{"formula": "SnC (tin carbide)", "sg": "R3m", "xc": "PBE", "volume of the unit cell (hexagonal axes) [Å³]": 1085, "number of formula units Z": 33, "volume per atom [Å³]": 16.44}
{"formula": "fcc cobalt", "xc": "EAM (force field)", "conventional cell volume (4 atoms) [Å³]": 45.28}
{"formula": "wurtzite zinc sulfide", "xc": "MS2", "unit cell volume [Å³]": 77.96, "number of atoms in the cell": 4}
{"formula": "diaspore (aluminum oxyhydroxide)", "xc": "PBEsol", "conventional cell volume (Z = 4) [Å³]": 117.1}